{"formula": "FeZnRbCsH₆", "sg": "P3m1, trigonal", "xc": "HSE06+BSE", "optical gap (lowest bright exciton) [eV]": 3.127}
{"formula": "PdCs₂H₆", "sg": "Fm-3m, cubic", "xc": "HSE06+BSE", "optical gap (lowest bright exciton) [eV]": 3.727, "index of refraction n at a wavelength of 589 nm accounting for electron-hole attraction": 1.953}
{"formula": "FeC6Ge2N6", "sg": "P-3", "xc": "HSE06+BSE", "remark": "doubtful: the cell's symmetry or starting geometry may have kept it from a lower structure", "optical gap (lowest bright exciton) [eV]": 4.279, "index of refraction n at a wavelength of 589 nm accounting for electron-hole attraction": 2.089}
{"formula": "PtHfO₄", "sg": "C2/m, monoclinic", "xc": "HSE06+BSE", "optical gap (lowest bright exciton) [eV]": 3.177}
{"formula": "CoGaO3", "sg": "P63/mmc", "xc": "HSE06+BSE", "optical gap (lowest bright exciton) [eV]": 3.699, "strong-absorption edge at α = 10 × 10⁴ cm⁻¹ [eV]": 3.554}